DFT results

Crystal & Space group & Functional & Remark & a-axis electrical conductivity per relaxation time σ/τ of the undoped material at 300 K [×10¹⁸ per Ω m s] & a-axis electrical conductivity per relaxation time σ/τ of the undoped material at 600 K [×10¹⁸ per Ω m s] & a-axis electrical conductivity per relaxation time σ/τ of the undoped material at 900 K [×10¹⁸ per Ω m s] & Undoped electrical conductivity over relaxation time along the c axis at 300 K [×10¹⁸ per Ω m s] & Undoped electrical conductivity over relaxation time along the c axis at 600 K [×10¹⁸ per Ω m s] & Undoped electrical conductivity over relaxation time along the c axis at 900 K [×10¹⁸ per Ω m s] \\
\hline
laitakarite (Bi₄Se₃) & R-3m & r2SCAN + spin-orbit coupling & The undoped crystal's own electrons and holes change the coefficient by 10 μV/K or more up to 10²⁰ per cm³ at 300 K, up to 10²⁰ at 600 K and up to 10²¹ at 900 K, and the second set's often at heavier doping and lower temperature too. Those values, of which some even have their sign reversed, hang on the overlap, and on giving electrons and holes the same relaxation time. r2SCAN can close a real gap. HSE06 gives these bands no gap & 41 & 40 & 44 & 17 & 16 & 18 \\